SrCuP (P63/mmc)
functional: r²SCAN
vibrational entropy S_vib at T = 50 K: 8.7 J/(mol K)
vibrational entropy S_vib at T = 100 K: 32.4 J/(mol K)
vibrational entropy S_vib at T = 200 K: 72.3 J/(mol K)
vibrational entropy S_vib at T = 298 K: 99.6 J/(mol K)
vibrational entropy S_vib at T = 600 K: 150.0 J/(mol K)
vibrational entropy S_vib at T = 1000 K: 187.8 J/(mol K)

TaMnCoAl (F-43m)
functional: r²SCAN
vibrational entropy S_vib at T = 50 K: 3.6 J/(mol K)
vibrational entropy S_vib at T = 100 K: 20.4 J/(mol K)
vibrational entropy S_vib at T = 200 K: 62.0 J/(mol K)
vibrational entropy S_vib at T = 298 K: 95.2 J/(mol K)
vibrational entropy S_vib at T = 600 K: 160.0 J/(mol K)
vibrational entropy S_vib at T = 1000 K: 210.0 J/(mol K)

YPd3S4 (Pm-3n)
functional: r²SCAN
vibrational entropy S_vib at T = 50 K: 29.6 J/(mol K)
vibrational entropy S_vib at T = 100 K: 88.0 J/(mol K)
vibrational entropy S_vib at T = 200 K: 184.8 J/(mol K)
vibrational entropy S_vib at T = 298 K: 254.4 J/(mol K)
vibrational entropy S_vib at T = 600 K: 387.2 J/(mol K)
vibrational entropy S_vib at T = 1000 K: 488.0 J/(mol K)

Cd2Os(CN)6 (P-31m)
functional: r²SCAN
vibrational entropy S_vib at T = 50 K: 34 J/(mol K)
vibrational entropy S_vib at T = 100 K: 99 J/(mol K)
vibrational entropy S_vib at T = 200 K: 216 J/(mol K)
vibrational entropy S_vib at T = 298 K: 310 J/(mol K)
vibrational entropy S_vib at T = 600 K: 513 J/(mol K)
vibrational entropy S_vib at T = 1000 K: 681 J/(mol K)

Na3Mn(CO3)(PO4) (P21/m)
functional: r2SCAN+U
vibrational entropy S_vib at T = 50 K: 18 J/(mol K)
vibrational entropy S_vib at T = 100 K: 73 J/(mol K)
vibrational entropy S_vib at T = 200 K: 181 J/(mol K)
vibrational entropy S_vib at T = 298 K: 264 J/(mol K)
vibrational entropy S_vib at T = 600 K: 445 J/(mol K)
vibrational entropy S_vib at T = 1000 K: 595 J/(mol K)

WN2 (Fd-3m)
functional: r²SCAN
vibrational entropy S_vib at T = 50 K: 8.4 J/(mol K)
vibrational entropy S_vib at T = 100 K: 21.3 J/(mol K)
vibrational entropy S_vib at T = 200 K: 46.5 J/(mol K)
vibrational entropy S_vib at T = 298 K: 66.9 J/(mol K)
vibrational entropy S_vib at T = 600 K: 110.1 J/(mol K)
vibrational entropy S_vib at T = 1000 K: 145.5 J/(mol K)

marokite-type Mn3O4
functional: r2SCAN+U
vibrational entropy S_vib at T = 50 K: 6.3 J/(mol K)
vibrational entropy S_vib at T = 100 K: 28.7 J/(mol K)
vibrational entropy S_vib at T = 200 K: 84.7 J/(mol K)
vibrational entropy S_vib at T = 298 K: 134.4 J/(mol K)
vibrational entropy S_vib at T = 600 K: 241.5 J/(mol K)
vibrational entropy S_vib at T = 1000 K: 326.9 J/(mol K)
experimental value: Mn3O4 (I41/amd): standard entropy 156 J/(mol K) (298 K)

BaY2S4 (Pnma)
functional: r2SCAN+rVV10
vibrational entropy S_vib at T = 50 K: 21.0 J/(mol K)
vibrational entropy S_vib at T = 100 K: 70.7 J/(mol K)
vibrational entropy S_vib at T = 200 K: 159.6 J/(mol K)
vibrational entropy S_vib at T = 298 K: 221.9 J/(mol K)
vibrational entropy S_vib at T = 600 K: 339.5 J/(mol K)
vibrational entropy S_vib at T = 1000 K: 427.7 J/(mol K)

BaAg2ZnF8 (P-1)
functional: r²SCAN
vibrational entropy S_vib at T = 50 K: 42 J/(mol K)
vibrational entropy S_vib at T = 100 K: 121 J/(mol K)
vibrational entropy S_vib at T = 200 K: 259 J/(mol K)
vibrational entropy S_vib at T = 298 K: 361 J/(mol K)
vibrational entropy S_vib at T = 600 K: 557 J/(mol K)
vibrational entropy S_vib at T = 1000 K: 707 J/(mol K)

Sc3GeN (P4/mbm)
functional: r²SCAN
vibrational entropy S_vib at T = 50 K: 9.0 J/(mol K)
vibrational entropy S_vib at T = 100 K: 35.5 J/(mol K)
vibrational entropy S_vib at T = 200 K: 88.5 J/(mol K)
vibrational entropy S_vib at T = 298 K: 129.0 J/(mol K)
vibrational entropy S_vib at T = 600 K: 210.0 J/(mol K)
vibrational entropy S_vib at T = 1000 K: 272.0 J/(mol K)

ordered Sc3.5In1.5N (Cmmm)
functional: r²SCAN
vibrational entropy S_vib at T = 50 K: 11.4 J/(mol K)
vibrational entropy S_vib at T = 100 K: 46.8 J/(mol K)
vibrational entropy S_vib at T = 200 K: 114.6 J/(mol K)
vibrational entropy S_vib at T = 298 K: 165.0 J/(mol K)
vibrational entropy S_vib at T = 600 K: 263.4 J/(mol K)
vibrational entropy S_vib at T = 1000 K: 338.4 J/(mol K)

KFe2S3 (Cmcm)
functional: r²SCAN
vibrational entropy S_vib at T = 50 K: 28.2 J/(mol K)
vibrational entropy S_vib at T = 100 K: 73.2 J/(mol K)
vibrational entropy S_vib at T = 200 K: 145.2 J/(mol K)
vibrational entropy S_vib at T = 298 K: 196.8 J/(mol K)
vibrational entropy S_vib at T = 600 K: 295.8 J/(mol K)
vibrational entropy S_vib at T = 1000 K: 371.4 J/(mol K)

CrSn(PO4)2 (P2_1/m)
functional: r2SCAN+U
vibrational entropy S_vib at T = 50 K: 12 J/(mol K)
vibrational entropy S_vib at T = 100 K: 48 J/(mol K)
vibrational entropy S_vib at T = 200 K: 127 J/(mol K)
vibrational entropy S_vib at T = 298 K: 196 J/(mol K)
vibrational entropy S_vib at T = 600 K: 358 J/(mol K)
vibrational entropy S_vib at T = 1000 K: 497 J/(mol K)

TaCo2B4 (Immm)
functional: r²SCAN
vibrational entropy S_vib at T = 50 K: 2.8 J/(mol K)
vibrational entropy S_vib at T = 100 K: 18.2 J/(mol K)
vibrational entropy S_vib at T = 200 K: 60.9 J/(mol K)
vibrational entropy S_vib at T = 298 K: 102.2 J/(mol K)
vibrational entropy S_vib at T = 600 K: 199.5 J/(mol K)
vibrational entropy S_vib at T = 1000 K: 282.8 J/(mol K)

AgIn3P2Se2 (P-4m2)
functional: r2SCAN+rVV10
vibrational entropy S_vib at T = 50 K: 57.6 J/(mol K)
vibrational entropy S_vib at T = 100 K: 127.2 J/(mol K)
vibrational entropy S_vib at T = 200 K: 232.8 J/(mol K)
vibrational entropy S_vib at T = 298 K: 304.8 J/(mol K)
vibrational entropy S_vib at T = 600 K: 439.2 J/(mol K)
vibrational entropy S_vib at T = 1000 K: 540.0 J/(mol K)

double perovskite Eu2HoTaO6
functional: r²SCAN
vibrational entropy S_vib at T = 50 K: 26 J/(mol K)
vibrational entropy S_vib at T = 100 K: 80 J/(mol K)
vibrational entropy S_vib at T = 200 K: 178 J/(mol K)
vibrational entropy S_vib at T = 298 K: 254 J/(mol K)
vibrational entropy S_vib at T = 600 K: 411 J/(mol K)
vibrational entropy S_vib at T = 1000 K: 534 J/(mol K)

BiAlBr6 (P-1)
functional: r2SCAN+rVV10
vibrational entropy S_vib at T = 50 K: 84.0 J/(mol K)
vibrational entropy S_vib at T = 100 K: 174.4 J/(mol K)
vibrational entropy S_vib at T = 200 K: 290.4 J/(mol K)
vibrational entropy S_vib at T = 298 K: 364.0 J/(mol K)
vibrational entropy S_vib at T = 600 K: 500.0 J/(mol K)
vibrational entropy S_vib at T = 1000 K: 600.8 J/(mol K)

VRh3 (Pm-3m)
functional: r²SCAN
vibrational entropy S_vib at T = 50 K: 6.8 J/(mol K)
vibrational entropy S_vib at T = 100 K: 34.0 J/(mol K)
vibrational entropy S_vib at T = 200 K: 86.0 J/(mol K)
vibrational entropy S_vib at T = 298 K: 122.0 J/(mol K)
vibrational entropy S_vib at T = 600 K: 189.6 J/(mol K)
vibrational entropy S_vib at T = 1000 K: 240.0 J/(mol K)

Be3Al2Si6O18 (P6/mcc)
functional: r²SCAN
vibrational entropy S_vib at T = 50 K: 9 J/(mol K)
vibrational entropy S_vib at T = 100 K: 55 J/(mol K)
vibrational entropy S_vib at T = 200 K: 194 J/(mol K)
vibrational entropy S_vib at T = 298 K: 339 J/(mol K)
vibrational entropy S_vib at T = 600 K: 708 J/(mol K)
vibrational entropy S_vib at T = 1000 K: 1038 J/(mol K)
experimental value: standard entropy 346.7 J/(mol K) (beryl, 298.15 K)

Bi2InS4Cl (C2/m)
functional: r2SCAN+rVV10
vibrational entropy S_vib at T = 50 K: 48.8 J/(mol K)
vibrational entropy S_vib at T = 100 K: 115.2 J/(mol K)
vibrational entropy S_vib at T = 200 K: 220.8 J/(mol K)
vibrational entropy S_vib at T = 298 K: 292.8 J/(mol K)
vibrational entropy S_vib at T = 600 K: 427.2 J/(mol K)
vibrational entropy S_vib at T = 1000 K: 528.0 J/(mol K)

ZrSi2O6 (C2/c)
functional: r²SCAN
vibrational entropy S_vib at T = 50 K: 7.2 J/(mol K)
vibrational entropy S_vib at T = 100 K: 28.8 J/(mol K)
vibrational entropy S_vib at T = 200 K: 83.7 J/(mol K)
vibrational entropy S_vib at T = 298 K: 133.2 J/(mol K)
vibrational entropy S_vib at T = 600 K: 252.9 J/(mol K)
vibrational entropy S_vib at T = 1000 K: 357.3 J/(mol K)

NiMnTi2O6 (R3)
functional: r2SCAN+U
vibrational entropy S_vib at T = 50 K: 6 J/(mol K)
vibrational entropy S_vib at T = 100 K: 31 J/(mol K)
vibrational entropy S_vib at T = 200 K: 104 J/(mol K)
vibrational entropy S_vib at T = 298 K: 172 J/(mol K)
vibrational entropy S_vib at T = 600 K: 321 J/(mol K)
vibrational entropy S_vib at T = 1000 K: 442 J/(mol K)

monoclinic Rb2KYF6
functional: r²SCAN
vibrational entropy S_vib at T = 50 K: 57 J/(mol K)
vibrational entropy S_vib at T = 100 K: 141 J/(mol K)
vibrational entropy S_vib at T = 200 K: 269 J/(mol K)
vibrational entropy S_vib at T = 298 K: 357 J/(mol K)
vibrational entropy S_vib at T = 600 K: 524 J/(mol K)
vibrational entropy S_vib at T = 1000 K: 649 J/(mol K)

ordered Hg0.5Zn0.5O (Pna2_1)
functional: r²SCAN
vibrational entropy S_vib at T = 50 K: 10.6 J/(mol K)
vibrational entropy S_vib at T = 100 K: 24.6 J/(mol K)
vibrational entropy S_vib at T = 200 K: 45.8 J/(mol K)
vibrational entropy S_vib at T = 298 K: 61.4 J/(mol K)
vibrational entropy S_vib at T = 600 K: 92.6 J/(mol K)
vibrational entropy S_vib at T = 1000 K: 117.2 J/(mol K)

Ba2InSbO (P21/m)
functional: r2SCAN+rVV10
vibrational entropy S_vib at T = 50 K: 38.0 J/(mol K)
vibrational entropy S_vib at T = 100 K: 91.5 J/(mol K)
vibrational entropy S_vib at T = 200 K: 163.0 J/(mol K)
vibrational entropy S_vib at T = 298 K: 209.0 J/(mol K)
vibrational entropy S_vib at T = 600 K: 294.0 J/(mol K)
vibrational entropy S_vib at T = 1000 K: 357.0 J/(mol K)

Na2Ca2(CO3)3 (Amm2)
functional: r²SCAN
vibrational entropy S_vib at T = 50 K: 16 J/(mol K)
vibrational entropy S_vib at T = 100 K: 75 J/(mol K)
vibrational entropy S_vib at T = 200 K: 198 J/(mol K)
vibrational entropy S_vib at T = 298 K: 294 J/(mol K)
vibrational entropy S_vib at T = 600 K: 504 J/(mol K)
vibrational entropy S_vib at T = 1000 K: 686 J/(mol K)

RbEuI3 (Cmcm)
functional: r2SCAN+rVV10
vibrational entropy S_vib at T = 50 K: 76.5 J/(mol K)
vibrational entropy S_vib at T = 100 K: 149.0 J/(mol K)
vibrational entropy S_vib at T = 200 K: 231.0 J/(mol K)
vibrational entropy S_vib at T = 298 K: 280.0 J/(mol K)
vibrational entropy S_vib at T = 600 K: 367.0 J/(mol K)
vibrational entropy S_vib at T = 1000 K: 430.5 J/(mol K)

Er(OH)2Cl (P2_1/m)
functional: r2SCAN+rVV10
vibrational entropy S_vib at T = 50 K: 9.0 J/(mol K)
vibrational entropy S_vib at T = 100 K: 29.4 J/(mol K)
vibrational entropy S_vib at T = 200 K: 71.4 J/(mol K)
vibrational entropy S_vib at T = 298 K: 106.8 J/(mol K)
vibrational entropy S_vib at T = 600 K: 185.4 J/(mol K)
vibrational entropy S_vib at T = 1000 K: 249.6 J/(mol K)

gamma-MnP4
functional: r²SCAN
vibrational entropy S_vib at T = 50 K: 1.5 J/(mol K)
vibrational entropy S_vib at T = 100 K: 11.5 J/(mol K)
vibrational entropy S_vib at T = 200 K: 48.5 J/(mol K)
vibrational entropy S_vib at T = 298 K: 84.0 J/(mol K)
vibrational entropy S_vib at T = 600 K: 160.5 J/(mol K)
vibrational entropy S_vib at T = 1000 K: 222.0 J/(mol K)

Ag2NiMnO4 (P2/m)
functional: r2SCAN+U
vibrational entropy S_vib at T = 50 K: 14.4 J/(mol K)
vibrational entropy S_vib at T = 100 K: 47.2 J/(mol K)
vibrational entropy S_vib at T = 200 K: 112.8 J/(mol K)
vibrational entropy S_vib at T = 298 K: 168.8 J/(mol K)
vibrational entropy S_vib at T = 600 K: 290.4 J/(mol K)
vibrational entropy S_vib at T = 1000 K: 388.8 J/(mol K)

ZnCr2Se4 (Fd-3m)
functional: r²SCAN
vibrational entropy S_vib at T = 50 K: 18.9 J/(mol K)
vibrational entropy S_vib at T = 100 K: 68.6 J/(mol K)
vibrational entropy S_vib at T = 200 K: 158.9 J/(mol K)
vibrational entropy S_vib at T = 298 K: 221.9 J/(mol K)
vibrational entropy S_vib at T = 600 K: 339.5 J/(mol K)
vibrational entropy S_vib at T = 1000 K: 427.7 J/(mol K)

In2SiS3 (P-1)
functional: r2SCAN+rVV10
vibrational entropy S_vib at T = 50 K: 53.4 J/(mol K)
vibrational entropy S_vib at T = 100 K: 106.8 J/(mol K)
vibrational entropy S_vib at T = 200 K: 181.2 J/(mol K)
vibrational entropy S_vib at T = 298 K: 232.2 J/(mol K)
vibrational entropy S_vib at T = 600 K: 330.6 J/(mol K)
vibrational entropy S_vib at T = 1000 K: 405.6 J/(mol K)